DFT results

Pb2Zn2SeSTe2 (Pm) by N12 → volume of the unit cell 227.6 Å³, number of formula units Z 1
Fe6Ta7B2C6 (P6/m) by DFT (PBE) → volume of the unit cell (Z = 1) 234.6 Å³